[HSE06 + spin-orbit coupling] Ba2TeSe5 [No. 8], electron transport: highest power factor over relaxation time (300 K) = 21 ×10¹⁰ W/(m K² s), highest power factor over relaxation time (600 K) = 59 ×10¹⁰ W/(m K² s), highest power factor over relaxation time (900 K) = 97 ×10¹⁰ W/(m K² s)
[r2SCAN + spin-orbit coupling] InAl3N4 [Cm], holes: highest power factor over relaxation time (300 K) = 12 ×10¹⁰ W/(m K² s), highest power factor over relaxation time (600 K) = 24 ×10¹⁰ W/(m K² s), highest power factor over relaxation time (900 K) = 39 ×10¹⁰ W/(m K² s)
[HSE06 + spin-orbit coupling] Sr3LaP3 [No. 198], electron transport: highest power factor over relaxation time (with a coefficient of at least 100 microvolt per K, 300 K) = 12 ×10¹⁰ W/(m K² s)
[HSE06 + spin-orbit coupling] CaMg2WN4 [Pmn21], electrons: highest power factor over relaxation time (with a coefficient of at least 100 microvolt per K, 300 K) = 5.6 ×10¹⁰ W/(m K² s)
[HSE06 + spin-orbit coupling] barium germanate [No. 19], electron transport: highest power factor over relaxation time (300 K) = 2.7 ×10¹⁰ W/(m K² s), highest power factor over relaxation time (600 K) = 7.5 ×10¹⁰ W/(m K² s), highest power factor over relaxation time (900 K) = 14 ×10¹⁰ W/(m K² s)
[HSE06 + spin-orbit coupling] BaBi2O4 [No. 166], electron transport: highest power factor over relaxation time (300 K) = 17 ×10¹⁰ W/(m K² s), highest power factor over relaxation time (600 K) = 29 ×10¹⁰ W/(m K² s), highest power factor over relaxation time (900 K) = 33 ×10¹⁰ W/(m K² s)
[HSE06 + spin-orbit coupling] LaCuZnP2 [No. 156], electron transport: highest power factor over relaxation time (300 K) = 11 ×10¹⁰ W/(m K² s), highest power factor over relaxation time (600 K) = 28 ×10¹⁰ W/(m K² s), highest power factor over relaxation time (900 K) = 54 ×10¹⁰ W/(m K² s)
[r2SCAN + spin-orbit coupling] InAsS [P21/m], electrons (remark: The undoped crystal's own electrons and holes change the coefficient by 10 μV/K or more up to 10²⁰ per cm³ at 300 K, up to 10²⁰ at 600 K and up to 10²¹ at 900 K, and the second set's often at heavier doping and lower temperature too. Those values hang on the overlap, and on giving electrons and holes the same relaxation time. r2SCAN can close a real gap. HSE06 gives these bands no gap): highest power factor over relaxation time (300 K) = 13 ×10¹⁰ W/(m K² s), highest power factor over relaxation time (600 K) = 45 ×10¹⁰ W/(m K² s), highest power factor over relaxation time (900 K) = 79 ×10¹⁰ W/(m K² s)
[HSE06 + spin-orbit coupling] hafnium carbodiimide [No. 60], p-type transport: highest power factor over relaxation time (600 K) = 21 ×10¹⁰ W/(m K² s), highest power factor over relaxation time (900 K) = 28 ×10¹⁰ W/(m K² s)
[HSE06 + spin-orbit coupling] Sr2Bi2O2Se3 [No. 12], p-type transport: highest power factor over relaxation time (300 K) = 8.4 ×10¹⁰ W/(m K² s), highest power factor over relaxation time (600 K) = 27 ×10¹⁰ W/(m K² s), highest power factor over relaxation time (900 K) = 45 ×10¹⁰ W/(m K² s)
[r2SCAN + spin-orbit coupling] CsCl-type strontium oxide, p-type transport: highest power factor over relaxation time (300 K) = 32 ×10¹⁰ W/(m K² s), highest power factor over relaxation time (600 K) = 84 ×10¹⁰ W/(m K² s), highest power factor over relaxation time (900 K) = 120 ×10¹⁰ W/(m K² s)
[r2SCAN + spin-orbit coupling] SnGeO3 [No. 14], p-type transport: highest power factor over relaxation time (300 K) = 7.4 ×10¹⁰ W/(m K² s), highest power factor over relaxation time (600 K) = 16 ×10¹⁰ W/(m K² s), highest power factor over relaxation time (900 K) = 22 ×10¹⁰ W/(m K² s)